Computed values

r2SCAN predicts that InGa7P8 (R3m) (remark: without LO-TO splitting) has a highest phonon wavenumber at q = 0 (without LO–TO splitting) of 393 cm^-1.

LDA gives rock-salt ScSe (Fm-3m) (remark: without LO-TO splitting) a highest phonon wavenumber at q = 0 (without LO–TO splitting) of 258 cm^-1.

PET-OMat-S (machine-learned potential) predicts that CaZn<sub>4</sub>Si<sub>3</sub> (#123) (remark: without LO-TO splitting) has a highest phonon wavenumber at q = 0 (without LO–TO splitting) of 421 cm^-1.

r2SCAN predicts that ScIn2F6 (P-1) (remark: has imaginary modes; without LO-TO splitting) has a highest phonon wavenumber at q = 0 (without LO–TO splitting) of 575 cm^-1.

PBEsol gives iron disilicide (#225) (remark: without LO-TO splitting) a highest phonon wavenumber at q = 0 (without LO–TO splitting) of 329 cm^-1.

r2SCAN+rVV10 gives CrPSeS<sub>3</sub> (#12) (remark: without LO-TO splitting) a highest phonon wavenumber at q = 0 (without LO–TO splitting) of 585 cm^-1.

HSE06 predicts that In<sub>2</sub>Ga<sub>4</sub>PAs<sub>5</sub> (#25) (-2.4% uniaxial strain parallel to [001]) (remark: without LO-TO splitting) has a highest phonon wavenumber at q = 0 (without LO–TO splitting) of 365 cm^-1.

r2SCAN gives InGa<sub>4</sub>N<sub>3</sub>Sb<sub>2</sub> (#160) (remark: without LO-TO splitting) a highest phonon wavenumber at q = 0 (without LO–TO splitting) of 694 cm^-1.

MACE-MPA-0 (machine-learned potential) predicts that Ti<sub>3</sub>Au (#221) (cell parameters taken from Ti<sub>3</sub>Cu) (remark: without LO-TO splitting) has a highest phonon wavenumber at q = 0 (without LO–TO splitting) of 262 cm^-1.

rVV10 predicts that C<sub>18</sub>H<sub>12</sub>AgS<sub>12</sub> (#2) (remark: without LO-TO splitting) has a highest phonon wavenumber at q = 0 (without LO–TO splitting) of 3016 cm^-1.

SevenNet-0 (machine-learned potential) predicts that Sc6Sn2O (P-3m1) (remark: without LO-TO splitting) has a highest phonon wavenumber at q = 0 (without LO–TO splitting) of 261 cm^-1.

N12 predicts that Ga<sub>5</sub>P<sub>3</sub>Sb<sub>2</sub> (#160) (+1.6% uniaxial strain parallel to [11-20]) (remark: without LO-TO splitting) has a highest phonon wavenumber at q = 0 (without LO–TO splitting) of 361 cm^-1.

r2SCAN predicts that InGa<sub>3</sub>As<sub>2</sub>Sb<sub>2</sub> (#160) (cell parameters taken from InAl<sub>3</sub>As<sub>2</sub>Sb<sub>2</sub>) (remark: without LO-TO splitting) has a highest phonon wavenumber at q = 0 (without LO–TO splitting) of 252 cm^-1.

MACE-MPA-0 (machine-learned potential) gives W<sub>2</sub>IrPt (#47) (remark: without LO-TO splitting) a highest phonon wavenumber at q = 0 (without LO–TO splitting) of 164 cm^-1.

PBEsol predicts that ZnTaVO<sub>6</sub> (#1) (under biaxial strain of +3% in the (001) plane, other dimensions fixed) (remark: without LO-TO splitting) has a highest phonon wavenumber at q = 0 (without LO–TO splitting) of 975 cm^-1.

PBEsol predicts that Cd2ZnSSe2 (P3m1) (remark: without LO-TO splitting) has a highest phonon wavenumber at q = 0 (without LO–TO splitting) of 303 cm^-1.

r2SCAN+rVV10 gives Y4SnTe4 (C2/m) (remark: without LO-TO splitting) a highest phonon wavenumber at q = 0 (without LO–TO splitting) of 183 cm^-1.

r2SCAN gives HgCdS<sub>2</sub> (#160) (cell parameters taken from HgZnS<sub>2</sub>) (remark: without LO-TO splitting) a highest phonon wavenumber at q = 0 (without LO–TO splitting) of 355 cm^-1.

r2SCAN+rVV10 predicts that Ba2Cu2USe5 (C2/m) (remark: without LO-TO splitting) has a highest phonon wavenumber at q = 0 (without LO–TO splitting) of 220 cm^-1.

PET-OMat-S (machine-learned potential) gives CuVO<sub>3</sub> (#63) (remark: without LO-TO splitting) a highest phonon wavenumber at q = 0 (without LO–TO splitting) of 949 cm^-1.

SevenNet-0 (machine-learned potential) predicts that KLaHf<sub>2</sub>O<sub>6</sub> (#123) (remark: without LO-TO splitting) has a highest phonon wavenumber at q = 0 (without LO–TO splitting) of 750 cm^-1.

PBE0 predicts that InAsO<sub>3</sub> (#160) (remark: without LO-TO splitting) has a highest phonon wavenumber at q = 0 (without LO–TO splitting) of 776 cm^-1.

r2SCAN predicts that Zn<sub>2</sub>SnSiN<sub>4</sub> (#82) (under biaxial strain of +2% in the (001) plane, other dimensions fixed) (remark: without LO-TO splitting) has a highest phonon wavenumber at q = 0 (without LO–TO splitting) of 765 cm^-1.

PBEsol gives SnGe6Si (P3m1) (remark: without LO-TO splitting) a highest phonon wavenumber at q = 0 (without LO–TO splitting) of 360 cm^-1.

r2SCAN predicts that Sc<sub>4</sub>S<sub>4</sub>TeSe (#12) (remark: without LO-TO splitting) has a highest phonon wavenumber at q = 0 (without LO–TO splitting) of 338 cm^-1.

r2SCAN gives Sr<sub>2</sub>As<sub>6</sub>O<sub>11</sub> (#1) (remark: without LO-TO splitting) a highest phonon wavenumber at q = 0 (without LO–TO splitting) of 858 cm^-1.

r2SCAN gives L12 ScPt<sub>3</sub> (remark: without LO-TO splitting) a highest phonon wavenumber at q = 0 (without LO–TO splitting) of 227 cm^-1.

r2SCAN predicts that cubic Laves phase CaPd<sub>2</sub> (remark: without LO-TO splitting) has a highest phonon wavenumber at q = 0 (without LO–TO splitting) of 251 cm^-1.

r2SCAN predicts that NbCo<sub>2</sub>Cu (#225) ((001) biaxial strain, ε = +1.5%) (remark: without LO-TO splitting) has a highest phonon wavenumber at q = 0 (without LO–TO splitting) of 247 cm^-1.

rVV10 gives C<sub>12</sub>H<sub>14</sub>Ru (#19) (at 1.5 GPa) (remark: without LO-TO splitting) a highest phonon wavenumber at q = 0 (without LO–TO splitting) of 3133 cm^-1.

r2SCAN gives Zn<sub>2</sub>SnSiO<sub>6</sub> (#146) (remark: without LO-TO splitting) a highest phonon wavenumber at q = 0 (without LO–TO splitting) of 773 cm^-1.

optB86b-vdW gives TeSe<sub>2</sub> (#5) (-1.6% uniaxial strain parallel to [010]) (remark: doubtful: it relaxed to a cell whose proportions differ from the given one's by over 8%; without LO-TO splitting) a highest phonon wavenumber at q = 0 (without LO–TO splitting) of 169 cm^-1.